| crystal | space group | case | functional | formation energy [eV per atom] |
|---|---|---|---|---|
| Co6NiTa2Ti2 | P3m1 | - | r2SCAN+rVV10 | -0.06 |
| AgCuF6S | P1 | - | r2SCAN+rVV10 | -1.54 |
| CdSb4Sn2Zn | I-4 | - | HSE06 | -0.11 |
| CsAuH4 | C2/c | - | r2SCAN | -0.18 |
| CaCo3Nd | Cmc21 | - | r2SCAN | 0.04 |
| YMgCH | Pnma | - | r2SCAN+rVV10 | -0.17 |
| Be4N4Th | P4/nbm | - | r2SCAN | -1.36 |
| As7GaIn6 | R3 | - | HSE06 | -0.38 |
| B2CSe | I-42d | - | LDA | 0.04 |
| CCr2GdGe2 | P4/mmm | - | r2SCAN | -0.37 |
| CMg6SiTe2 | Fm-3m | - | PET-OMAD-S (machine-learned potential) | -0.26 |
| C10H10AuCl5N2 | Ibam | - | r2SCAN+rVV10 | -0.23 |
| CaHfN2 | Imma | C2/m order | PET-OMat-S (machine-learned potential) | -1.50 |
| Zr3Zn3N | Fd-3m | - | r2SCAN | -0.85 |
| Ca2RhAl3 | R-3m | - | TM | -0.47 |
| perovskite KMgF3 | Pm-3m | - | PBEsol | -3.29 |